According to PBEsol+DMFT, a CoCu3Al4(110) slab in P4/mmm, No. 123 (slab thickness = 6.2 Å) has a γel of 13.472 mJ/(mol K²).
According to PBEsol+DMFT, Ni2CuSn in Fm-3m, No. 225 (biaxial ε∥ = -2%, (111) plane) has a γel of 5.540 mJ/(mol K²).
According to r2SCAN meta-GGA, Ti2CrSi6 in C222, No. 21 has a formation energy relative to the convex hull of 62 meV per atom, an E_coh of 4.93 eV atom⁻¹, a N(EF) of 0.33 per eV per atom, a bare linear specific-heat coefficient γb of 7.02 mJ/(mol K²) and a mass per unit volume of 4.43 g/cc.
At the r2SCAN meta-GGA level, LaPdCd2 in Cmcm, No. 63 shows a formation energy relative to the convex hull of 0.0 meV per atom, an E_coh of 3.18 eV atom⁻¹, a N(EF) of 0.41 per eV per atom, a bare linear specific-heat coefficient γb of 3.84 mJ/(mol K²) and a mass per unit volume of 8.40 g/cc.